Computed values

| Formula | Space group | Case | Theory | Remark | Result |
|---|---|---|---|---|---|
| BeMgSi2P4 | #82 | aluminum-for-beryllium substitution | r2SCAN with HSE06 band edges | - | (1+/0) donor level above the valence band 1.93 eV; (1+/0) donor level below the conduction band 0.05 eV |
| NaLa2GaS5 (sodium lanthanum gallium sulfide) | #36 | - | DFT (r2SCAN) | - | electron occupation of the 5d subshell per lanthanum atom 1.7; electron occupation of the 4f subshell per lanthanum atom 0.2; occupied La 4f band center relative to the valence band maximum -1.37 eV; electron occupation of the 4s subshell per gallium atom 1.0; occupied Ga 4s band center relative to the valence band maximum -7.47 eV; electron occupation of the 4p subshell per gallium atom 1.7 |
| Fe3Al2Si3 (iron aluminum silicide) | #2 | - | r2SCAN+SOC | The undoped crystal's own electrons and holes change the coefficient by 10 μV/K or more up to 10¹⁹ per cm³ at 600 K and up to 10²⁰ at 900 K, and the second set's often at heavier doping and lower temperature too. Those values hang on the gap, and on giving electrons and holes the same relaxation time. HSE06 gives these bands a gap of 1.00 eV | undoped thermopower S at 300 K with relaxation time inversely proportional to the DOS 690 μV K⁻¹; undoped thermopower S at 600 K with relaxation time inversely proportional to the DOS 360 μV K⁻¹; undoped thermopower S at 900 K with relaxation time inversely proportional to the DOS 243 μV K⁻¹ |
| rutile GeO2 | - | fluorine-for-oxygen substitution paired with a fluorine-for-oxygen substitution | hybrid DFT (HSE06) | shallow levels aren't counted | energetically favoured charge state throughout the gap 2 e |
| Ru3Hf3SiP2 | #189 | - | DFT (r2SCAN) | - | EFG Vzz (Hf) -12.6 ×10²¹ V/m²; EFG asymmetry (Hf) 0.36; size of the Hf NMR quadrupolar coupling CQ 1030 MHz; frequency of the uppermost Hf NQR line 218 MHz; EFG Vzz (Ru) -4.47 ×10²¹ V/m²; EFG asymmetry (Ru) 0.39 |
| MgTiMoO6 (magnesium titanium molybdenum oxide) | #146 | - | r2SCANh | - | magnetic moment per atom 0.00 μ_B/atom |
| intermetallic TiV5Sn2 | #115 | - | DFT (r2SCAN) | - | ΔHf -0.12 eV per atom |
| Mg2HgCdS4 (magnesium mercury cadmium sulfide) | #121 | sulfur monovacancy | hybrid DFT (HSE06) | further charges may be stable | (2+/0) transition level above the valence band 1.41 eV; (2+/0) transition level below the conduction band 1.18 eV |
| α-V2O5 | #59 | at a temperature of 600 K | r2SCAN+rVV10 | - | frequency at 50% cumulative lattice thermal conductivity for 100 nm grains 114 cm⁻¹; frequency at 90% cumulative lattice thermal conductivity for 100 nm grains 713 cm⁻¹ |
| A-La2O3 | - | strontium-for-lanthanum substitution paired with an oxygen monovacancy | DFT (r2SCAN) | - | relative energy of the most stable configuration found at 3.68 Å separation (q = +1, closest pair set to zero) 0.28 eV; relative energy of the most stable configuration found at 4.59 Å separation (q = +1, closest pair set to zero) 0.20 eV; relative energy of the most stable configuration found at 4.64 Å separation (q = +1, closest pair set to zero) 0.19 eV; relative energy of the most stable configuration found at 5.39 Å separation (q = +1, closest pair set to zero) 0.16 eV |
| intermetallic Tb2Al | #62 | - | DFT (r2SCAN) | - | ε″ (interband, 0.5 eV) 51; ε″ (interband, 0.75 eV) 41; ε″ (interband, 1 eV) 35; ε″ (interband, 1.25 eV) 32; ε″ (interband, 1.5 eV) 25; ε″ (interband, 2 eV) 19 |
| amorphous hafnium silicon zirconium oxynitride (Si/(Hf+Si+Zr) = 0.31, Zr/(Hf+Si+Zr) = 0.22, N/(N+O) = 0.33) | - | - | r2SCAN+rVV10 | a learned potential made the glass | k_min(300 K) in the Cahill-Pohl model 1.0 W/(m·K); Cahill–Pohl κ_min in the high-temperature limit 1.2 W/(m·K); longitudinal sound velocity 5.47 km/s; shear-wave velocity VS 2.92 km/s |
| Si2BP | #122 | - | r2SCAN+SOC | The undoped crystal's own electrons and holes change the coefficient by 10 μV/K or more up to 10¹⁸ per cm³ at 600 K and up to 10¹⁹ at 900 K, and the second set's often at heavier doping and lower temperature too. Those values hang on the gap, and on giving electrons and holes the same relaxation time. r2SCAN usually makes a gap too narrow. HSE06 gives these bands a gap of 0.93 eV | Seebeck coefficient Sa of the undoped material at 300 K -232 μV K⁻¹; Seebeck coefficient Sa of the undoped material at 600 K -109 μV K⁻¹; Seebeck coefficient Sa of the undoped material at 900 K -64 μV K⁻¹; Seebeck coefficient along c at zero doping and T = 300 K 752 μV K⁻¹; Seebeck coefficient along c at zero doping and T = 600 K 384 μV K⁻¹; Seebeck coefficient along c at zero doping and T = 900 K 289 μV K⁻¹ |
| AlCuTeSe | #9 | at a temperature of 300 K | DFT (r2SCAN) | - | percentage ratio of third-order to harmonic forces under classical thermal sampling 20; percent 4-phonon contribution to τ⁻¹ of heat-carrying phonons 13; percentage contribution of tunneling to thermal conductivity 1 |
| apatite-type V3Sr5O12Cl | - | - | DFT (r2SCAN) | - | rms displacement of Cl along c at 298 K 0.144 angstrom; r.m.s. amplitude of thermal vibration of Cl transverse to the c-axis at T = 298 K 0.118 angstrom |
| amorphous Mo77Si23 | - | - | DFT (r2SCAN) | a learned potential made the glass | constant-volume specific heat (harmonic approximation, 500 K) 0.300 J/g·K; constant-volume specific heat (harmonic approximation, 600 K) 0.303 J/g·K |
| intermetallic BaAg9 | #12 | - | DFT-PBEsol | - | modulus of rigidity 24 GPa; Young's modulus 64 GPa |
| RbNaAuAs (rubidium sodium gold arsenide) | #11 | - | r2SCAN+rVV10 | - | electron effective mass along b 0.085 mₑ; electron effective mass me* at 17° from a 0.61 mₑ; me* at 17° from the ab-plane normal 0.74 mₑ |
| Ca3Ga2P4 (calcium gallium phosphide) | #15 | antisite gallium on the phosphorus sublattice, 8f (0.11, 0.33, 0.48) | r2SCAN with HSE06 band edges | - | zero-phonon energy for hole capture at a centre of charge -2 1.14 eV; relaxation energy for hole capture in charge state -2 0.27 eV; ⟨ħω⟩ (h⁺ capture, initial q = -2) 29 meV; Huang–Rhys factor S (lower bound, hole capture, q = -2) 9.3; classical barrier height Eb for nonradiative h⁺ capture at q = -2 0.73 eV; vertical emission energy for radiative hole capture by the -2 state 0.88 eV |
| BaGaSnH (barium gallium tin hydride) | #156 | at a temperature of 300 K | DFT (r2SCAN) | - | lattice thermal conductivity along the a axis 8.5 W/(m·K); lattice thermal conductivity along [010] 8.5 W/(m·K); lattice part of the thermal conductivity along c 5.3 W/(m·K) |
| HgNiSe2 (mercury nickel selenide) | #24 | - | r2SCAN+rVV10 | - | maximum atomic magnetic moment μ_max 1.00 Bohr magnetons; saturation magnetisation μ_0M_s 0.00 T; spin polarization ratio at the Fermi energy (absolute value) 0.00 %; min(E_non-FM) − EFM -54 meV per magnetic atom |
| CrCl3(0001)/InGa3N4(010) [wurtzite (11-20)] | - | - | r2SCAN+rVV10 | - | work per unit area to separate the interface into two free surfaces 0.29 J/m^2; shortest nearest-neighbor distance across the interface 3.02 angstrom; interface dipole potential -0.19 eV |
| intermetallic SrAu3In3 | #59 | - | DFT (r2SCAN) | - | highest lattice vibrational frequency 160 cm⁻¹; first moment of the normalized phonon density of states 89 cm⁻¹; ΘD from the first moment of the phonon DOS 171 K; widest phononic band gap 0 cm⁻¹; zero-point energy (ZPE) 16.5 meV/atom; specific isochoric heat capacity cv at T = 298 K 0.168 J/g·K |
| cubic CdS(110)/ZnSnP2(110) heterojunction | - | - | r2SCAN+rVV10 | not checked against measurements | valence band step from ZnSnP2 to CdS -0.93 eV; conduction band step from ZnSnP2 to CdS -0.71 eV |